Simulation summary

| crystal | symmetry | case | functional | electronic heat capacity coefficient γ [mJ/(mol K²)] |
|---|---|---|---|---|
| Sr2CuNi3P4 | P-4m2 | - | PBEsol+DMFT | 15.24 |
| Na2NiZnO4 | P2/m | +2.4% uniaxial strain along [100], other dimensions held | PBEsol+DMFT | 7.864 |
| Ba2Co3IrAs4 | C222 | - | PBEsol+DMFT | 32.13 |
| Pt4Co | I4/m | - | PBEsol+DMFT | 63.85 |